Calculated properties

## monoclinic phosphorus(III) oxide (P2_1/m)
derived from HSE06, and from the study of self-trapping (r2SCAN+rVV10, with the carrier's self-interaction removed), with any spin-orbit correction results
computed band gap, with any spin-orbit shift, less the depth of the self-trapped hole's level: 2.52 eV